Calculated properties

* RbMgCl3 [P63/mmc], (10-10) surface, ending in half a plane of Rb2Cl2 over 2 Cl, from the bulk band edges: r²SCAN+rVV10 CBM depth below vacuum 1.00 eV
* C14H20CuN4O12Zn [P-1], (-111) surface, ending in H over H, O, H2O2, H and C2H, from the bulk band edges: HSE CBM depth below vacuum 3.10 eV
* C14H28CoN2O12 [P-1], (100) surface, ending in H over C, from the bulk band edges: r²SCAN+U+rVV10 CBM depth below vacuum 3.18 eV
* ScSeCl, 2D slab: MS-PBEl CBM depth below vacuum 4.29 eV